Compound, Symmetry, Method, Remark, Alloy formation enthalpy from the P63/mmc parent compounds BaNiO₃ and SrNiO₃ [meV per atom]
Ni₂SrBaO₆, #187, RPA@r²SCAN, doubtful: the cell and its end members may not have kept one structure, 10.69